We ran r2SCAN, harmonic on Hf2SnN MAX phase in P6_3/mmc and found that its ratio of the lowest phonon gap's upper edge to its lower (1 if there is no gap) by r2SCAN is 2, its zero-point energy by r2SCAN is 39.8 meV per atom and its vibrational entropy at 298 K by r2SCAN is 124.4 J/(mol K).